{"formula": "monoclinic Mg2HfNb3N6", "sg": "C2/m, monoclinic", "xc": "DFT (r2SCAN)", "total DOS at the Fermi energy calculated with SOC [per eV per atom]": 0.28, "E_coh with spin-orbit coupling [eV per atom]": 6.16}
{"formula": "Cr4AuGaC2", "sg": "P-6m2", "xc": "DFT (r2SCAN)", "total DOS at the Fermi energy calculated with SOC [per eV per atom]": 0.42}
{"formula": "tetragonal Y2Pt9Zn", "sg": "P4/mmm, tetragonal", "xc": "DFT (r2SCAN)", "total DOS at the Fermi energy calculated with SOC [per eV per atom]": 0.71, "E_coh with spin-orbit coupling [eV per atom]": 5.44}
{"formula": "orthorhombic AgSn5", "sg": "Cmmm, orthorhombic", "xc": "DFT (r2SCAN)", "total DOS at the Fermi energy calculated with SOC [per eV per atom]": 0.50}
{"formula": "Mg3Pt", "sg": "P63cm", "xc": "DFT (r2SCAN)", "total DOS at the Fermi energy calculated with SOC [per eV per atom]": 0.44, "E_coh with spin-orbit coupling [eV per atom]": 3.18}
{"formula": "orthorhombic CuAuSb2", "sg": "Amm2, orthorhombic", "xc": "DFT (r2SCAN)", "total DOS at the Fermi energy calculated with SOC [per eV per atom]": 0.28}
{"formula": "orthorhombic Zr3IrAl3", "sg": "Cmcm, orthorhombic", "xc": "DFT (r2SCAN)", "total DOS at the Fermi energy calculated with SOC [per eV per atom]": 0.57, "E_coh with spin-orbit coupling [eV per atom]": 5.50}
{"formula": "tetragonal TaV2Sn", "sg": "P4/mmm, tetragonal", "xc": "DFT (r2SCAN)", "total DOS at the Fermi energy calculated with SOC [per eV per atom]": 0.52}
{"formula": "orthorhombic SrMnTa2N4", "sg": "Cmcm, orthorhombic", "xc": "DFT (r2SCAN)", "total DOS at the Fermi energy calculated with SOC [per eV per atom]": 0.06}
{"formula": "orthorhombic Fe5NiPt2", "sg": "Pbam, orthorhombic", "xc": "DFT (r2SCAN)", "total DOS at the Fermi energy calculated with SOC [per eV per atom]": 0.73, "E_coh with spin-orbit coupling [eV per atom]": 4.93}
{"formula": "monoclinic MgAu6Ge2", "sg": "C2/m, monoclinic", "xc": "DFT (r2SCAN)", "total DOS at the Fermi energy calculated with SOC [per eV per atom]": 0.28}
{"formula": "orthorhombic Ba6Sb3O", "sg": "Cmc21, orthorhombic", "xc": "r2SCAN+rVV10", "total DOS at the Fermi energy calculated with SOC [per eV per atom]": 0.25}